First-principles data

Task: estimate the r²SCAN result for YCu2Ge2 (P4/nmm).
Answer: NN Cu–Ge separation 2.35 Å and NN Y–Ge separation 3.10 Å

Q: What does HSE give for LiLuSe₂ (R3̄m, rhombohedral)?
A: The calculated bandgap energy is 2.52 eV.

Task: estimate the HSE result for monoclinic barium bismuth oxide (C2/m, monoclinic).
Answer: d_min(Bi–first shell) 2.108 Å and longest Bi bond length in the first coordination shell 2.312 Å

Task: estimate the GGA-PBEsol result for the MgLaNi₂P₂ (112̄0) surface (P3̄m1, trigonal) (thickness t = 5.9 Å).
Answer: surface formation energy 1.43 J/m²

Q: What does r²SCAN give for NiAsSe (P2₁/c, monoclinic)?
A: The resistivity–mean free path product along the worst axis is 21.5 ×10⁻¹⁶ Ω m² and the spin polarisation of the current is 2 %.

Task: estimate the r²SCAN result for YScPt4Ga2 (P-6m2).
Answer: density of states at the Fermi energy 0.50 per eV per atom

Task: estimate the r2SCAN+U result for HfVO₄ (C2/m, monoclinic) (600 K).
Answer: lattice contribution to the thermal conductivity parallel to a 3.4 W/m·K, κL,b 4.8 W/m·K and κL along c 3.1 W/m·K

Q: What does r2SCAN+rVV10 give for C₁₀H₂₃NOZn (P1̄, triclinic)?
A: The Pugh ratio (K/G) is 2.16, the longitudinal sound velocity is 3.48 km/s, the transverse sound velocity is 1.86 km/s, the average sound speed v_avg is 2.08 km/s, the Debye temp. is 310 K and the theoretical minimum κL is 1.0 W/m·K.

Q: What does r²SCAN give for Ba4PbBi3O12 (P-1)?
A: The magnetic moment per atom is 0.00 Bohr magnetons per atom.

Q: What does r²SCAN give for the neutral N vacancy (V_{N}) in MgCN₂ (magnesium carbodiimide) (R3̄m, rhombohedral) (N-rich limit)?
A: The formation energy before geometry optimization is 4.85 eV and the total moment difference (final − initial) is 1 μ_B.

Task: estimate the r2SCAN+U result for CsSr₂Cr₂F₁₁ (I4/mmm, tetragonal).
Answer: B0 48 GPa

Q: What does r²SCAN give for CoIr (Pmma, orthorhombic)?
A: The plasma frequency ωp is 4.63 eV, the rms band velocity at the Fermi level is 3.38 ×10⁵ m/s, the resistivity–mean free path product (ρλ) is 8.43 ×10⁻¹⁶ Ω m², the ωp,min is 3.17 eV, the largest principal plasma frequency is 5.93 eV and the best-axis ρλ is 5.36 ×10⁻¹⁶ Ω m².